Simulation summary

cubic diamond (carbon), germanium-nitrogen pair (Ge_C–N_C) by HSE06 (remark: shallow levels aren't counted) => highest charge state in which the defect is stable 1 e, most negative stable charge state -1 e
IGZO in P2/m, tungsten-vacancy pair (W_In–V_Zn), an ordered alloy by HSE06 (remark: shallow levels aren't counted) => highest charge state in which the defect is stable 2 e, most negative stable charge state 0 e
corundum (aluminum oxide), calcium-nitrogen pair (Ca_Al–N_O) by HSE06 (remark: Ca_Al–N_O(+5) may not be converged; shallow levels aren't counted) => highest charge state in which the defect is stable 5 e